- Fe-Al compound FeAl5 (P21/m), neutral aluminum vacancy (site 4 of 4), 36 atoms/cell: r2SCAN density of states within about 0.4 eV of the Fermi level 0.366 states/eV per atom
- Zr-Ir-Al compound ZrIrAl5 (P4/mmm): r2SCAN interband ε2 (0.5 eV) 18, interband ε2 (0.75 eV) 24, interband ε2 (1 eV) 19, interband ε2 (1.25 eV) 19, interband ε2 (1.5 eV) 16, interband ε2 (2 eV) 17